DFT results

formula & space group & case & method & density of states within about 0.2 eV of the Fermi energy [states/eV per atom] \\
\hline
Cu3PdAg4 & C2/m & - & DFT (PBEsol) & 0.278 \\
AgIn4Ni & P4/mmm & - & DFT-LDA & 0.418 \\
Al6ZnAg3 & P-3m1 & (10-10) surface plane, 10.2 Å thick film & vdW-DF2 & 0.344 \\
RuTi4 & I4/m & - & SOGGA & 1.317 \\